Computed values

With r2SCAN, we obtain for Al2CoSi2 in C2/m a volume of 13.9 Å³ per atom.